Within r2SCAN, rubidium orthovanadate (space group Cc) is found to have a total spin moment of 0.00 μB/formula unit.
Within LDA, A15 Nb$_3$Ir is found to have a total spin moment of 0.00 μB/formula unit.
B2 RhFe was studied in r2SCAN+SOC, where its total spin moment equals 4.39 μB/formula unit.
Within PBE, MnFeCoRh (space group F$\bar{4}$3m) is found to have a total spin moment of 8.94 μB/formula unit.
europium hexaboride (space group Pm$\bar{3}$m) was studied in HSE06+D3, where its total spin moment equals 6.98 μB/formula unit.
LiMgVO$_4$ (space group I$\bar{4}$) was studied in r2SCAN+U, where its total spin moment equals 0.00 μB/formula unit.
Within r2SCAN, Rb4SnSi2Te6 (space group C2) is found to have a total spin moment of 0.00 μB/formula unit.
Within HSE06, Si2O3(SO4) (space group C2221) is found to have a total spin moment of 0.00 μB/formula unit.
NaMnCrF$_6$ (space group P321) was studied in r2SCAN+U (remark: the magnetic order is undecided), where its total spin moment equals 6.00 μB/formula unit.
Within r2SCAN, TiMnCo$_4$ (space group F$\bar{4}$3m) (remark: doubtful) is found to have a total spin moment of 8.99 μB/formula unit.
Within PBE, K$_2$ReF$_4$Cl$_2$ (space group P4/mmm) (remark: another spin order may be lower) is found to have a total spin moment of 3.52 μB/formula unit.
bismuth orthoniobate (space group P2$_1$) was studied in SCAN, where its total spin moment equals 0.00 μB/formula unit.
Ca$_2$Ga$_2$O$_2$Se$_3$ (space group Pnma) was studied in r2SCAN, where its total spin moment equals 0.00 μB/formula unit.
Within PBEsol, B20 NiSi (space group P213) is found to have a total spin moment of 0.00 μB/formula unit.
Within r2SCAN, LaNiSb (space group F$\bar{4}$3m) is found to have a total spin moment of 0.00 μB/formula unit.
Within r2SCAN, Ta$_5$Al$_3$C (space group P6$_3$/mcm) is found to have a total spin moment of 0.00 μB/formula unit.
Within HSE06, DyBiO$_3$ (space group R3c) (remark: 4f moments left out) is found to have a total spin moment of 0.00 μB/formula unit.
Cd$_5$TeSe$_4$ (space group I$\bar{4}$m2) was studied in r2SCAN, where its total spin moment equals 0.00 μB/formula unit.
Within HISS, CaCoF$_6$ (space group R$\bar{3}$m) (remark: doubtful: the run may have ended in a false, metastable or unconverged electronic or spin state; another spin order may be lower) is found to have a total spin moment of 3.00 μB/formula unit.
Within HSE06, SrH(OH) (space group P4/nmm) is found to have a total spin moment of 0.00 μB/formula unit.
Within PW91, W$_2$CoAl$_5$ (space group P4/mmm) (remark: another spin order may be lower) is found to have a total spin moment of 1.60 μB/formula unit.
Within HISS, YOsH$_6$ (space group R$\bar{3}$m) (remark: another spin order may be lower) is found to have a total spin moment of 1.00 μB/formula unit.
Within r2SCAN, strontium orthoborate (space group R$\bar{3}$c) is found to have a total spin moment of 0.00 μB/formula unit.
Mn3Si (space group Fm-3m) was studied in OFR2, where its total spin moment equals 1.0 μB/formula unit.